## Br8Na6Pb in Fm-3m
r2SCAN+rVV10 shifted to the HSE06 gap results
direct optical absorption onset E_onset at 10 μm⁻¹: 4.83 eV
linear absorption coefficient (direct transitions, 589 nm): 0.00 per μm
photovoltaic efficiency limit of a 0.5 μm film from direct optical transitions: 0.0 %

## Cl6Cs2Si in Fm-3m
r2SCAN+rVV10 shifted to the HSE06 gap results
direct optical absorption onset E_onset at 10 μm⁻¹: 7.97 eV
linear absorption coefficient (direct transitions, 589 nm): 0.00 per μm
photovoltaic efficiency limit of a 0.5 μm film from direct optical transitions: 0.0 %

## Cl8Sn3Sr in Pm-3m
r2SCAN+rVV10 shifted to the HSE06 gap results
direct optical absorption onset E_onset at 10 μm⁻¹: 4.50 eV
linear absorption coefficient (direct transitions, 589 nm): 0.00 per μm
photovoltaic efficiency limit of a 0.5 μm film from direct optical transitions: 0.0 %